PET-OMAD-S (machine-learned potential) predicts that Rh2GeSb (Pmc21, orthorhombic) has a unit-cell volume (Z = 2) of 133.6 Å³.
DFT-PBEsol gives Li5NBr2 (Immm, orthorhombic) a unit-cell volume (Z = 2) of 269.3 Å³ and a volume per atom of 16.83 Å³.
DFT-r2SCAN gives GaPt5P (P4/mmm, tetragonal) a unit-cell volume of 105.5 Å³, a number of formula units Z of 1 and a volume per atom of 15.07 Å³.
DFT-PBEsol predicts that HgSn2Pb2Te5 (Cm, monoclinic) has a unit-cell volume of 633.9 Å³ and a number of atoms in the cell of 20.
DFT-r2SCAN predicts that Ni2PtW (I-4m2, tetragonal) has a unit-cell volume (Z = 2) of 102.8 Å³.
DFT-r2SCAN predicts that LuHfN2 (R-3m) has a unit-cell volume (hexagonal axes) of 147.4 Å³ and a number of atoms in the cell of 12.
DFT-HSE06 gives Au4CoRu4 (I4/mmm, tetragonal) (remark: doubtful) a unit-cell volume (Z = 2) of 279.8 Å³ and a volume per atom of 15.54 Å³.
r²SCAN+rVV10 predicts that CaSc2HfTe6 (C2/m) has a unit-cell volume (40 atoms) of 1257 Å³ and a volume per atom of 31.43 Å³.
PET-MAD-S 1.6 (machine-learned potential) gives Ti5SiCN3 (Imm2, orthorhombic) a unit-cell volume of 218.6 Å³ and a number of atoms in the cell of 20.
DFT-PBE predicts that WC-type TaN has a unit-cell volume of 21.88 Å³ and a number of formula units Z of 1.
MACE-MPA-0 (machine-learned potential) predicts that In3O4I (P4/mmm, tetragonal) has a unit-cell volume of 134.5 Å³, a number of atoms in the cell of 8 and a volume per atom of 16.81 Å³.
r²SCAN0 gives fluorite CdF2 (Fm-3m, cubic) a unit-cell volume of 154.0 Å³, a number of formula units Z of 4 and a volume per atom of 12.83 Å³.
DFT-r2SCAN predicts that Zr3MgN (Pmmm, orthorhombic) has a unit-cell volume of 95.66 Å³ and a number of atoms in the cell of 5.
r²SCAN+rVV10 predicts that TiVMo2S8 (P-1) (remark: doubtful) has a unit-cell volume (12 atoms) of 216.4 Å³.
r²SCAN+U predicts that MnCO3 (P6322, hexagonal) has a unit-cell volume (Z = 2) of 105.8 Å³.
DFT-PBE gives IrZrSi2 (Pmn21, orthorhombic) a unit-cell volume of 125.2 Å³ and a number of formula units Z of 2.